| Formula | Space group | Theory | Remark | Result |
|---|---|---|---|---|
| FeNbO2F4 | P2_1, no. 4 | r2SCAN+U+rVV10 | - | cell volume V (Z = 2) 211.7 Å³ |
| Ca2CN2I2 | C2/m, no. 12 | vdW-DF-C09 | - | cell volume V 342.4 Å³; number of atoms in the cell 14; volume per atom 24.45 Å³ |
| RbTlI3Br | I4mm | r²SCAN | - | cell volume V 547.4 Å³; number of atoms in the cell 12 |
| SrPtSn2 | Immm, no. 71 | r²SCAN | - | cell volume V (32 atoms) 814.7 Å³; volume per atom 25.46 Å³ |
| Mn2FeCo | Pmm2, no. 25 | PBE | doubtful | cell volume V (4 atoms) 41.61 Å³; volume per atom 10.40 Å³ |
| hcp Fe | P63/mmc | EAM (force field) | - | cell volume V (2 atoms) 23.42 Å³ |
| Cu2CdGeSe4 | P1, no. 1 | PBEsol | - | cell volume V 363.8 Å³; number of atoms in the cell 16 |
| CsIr(PO4)2 | R-3 | r²SCAN | - | cell volume V (hexagonal axes, 36 atoms) 555.5 Å³ |
| GeSi7 | R-3m, no. 166 | r²SCAN | - | cell volume V (hexagonal axes) 981.1 Å³; number of formula units Z 6 |
| C14 HfAl2 | - | RPBE | - | cell volume V (12 atoms) 212.5 Å³ |
| Pb2SSe | P4/nmm | LAK | - | cell volume V 237.9 Å³; number of atoms in the cell 8 |
| ZrAs2 | P-3m1, no. 164 | r²SCAN | - | cell volume V 68.07 Å³; number of formula units Z 1 |
| WMo2Se4Te2 | P3m1, no. 156 | rev-vdW-DF2 | - | cell volume V 204.6 Å³; number of formula units Z 1 |
| PbSnO2S | P4/mmm | PBEsol | - | cell volume V 86.66 Å³; number of formula units Z 1 |
| BaAgBi | P6_3/mmc, no. 194 | PBEsol | - | cell volume V 191.3 Å³; number of formula units Z 2 |
| InBiF4 | Cmmm, no. 65 | r²SCAN | - | cell volume V 257.1 Å³; number of atoms in the cell 12 |
| In6As2PSb3 | P31m, no. 157 | PBE | - | cell volume V (Z = 1) 389.0 Å³ |
| La3NiAl3Ge2 | P-62m, no. 189 | r²SCAN | - | cell volume V 200.7 Å³; number of formula units Z 1 |
| Na2HgSiS4 | I-42m, no. 121 | HISS+SOC | - | cell volume V 383.3 Å³; number of atoms in the cell 16; volume per atom 23.96 Å³ |
| alpha-LiAlO2 | - | PBE+D3(BJ) | - | cell volume V (hexagonal axes, Z = 3) 96.07 Å³ |
| Zr3Zn3N | Fd-3m, no. 227 | r²SCAN | - | cell volume V 1764 Å³; number of formula units Z 16 |
| MnP-type NiSi | Pnma | vdW-DF3-opt2 | - | cell volume V (8 atoms) 96.64 Å³ |
| Mo5Ir | Amm2, no. 38 | PBEsol | - | cell volume V 182.8 Å³; number of atoms in the cell 12; volume per atom 15.24 Å³ |
| ordered WS1.75Se0.25 | Cm, no. 8 | PBE+D3(BJ) | - | cell volume V (24 atoms) 425.4 Å³ |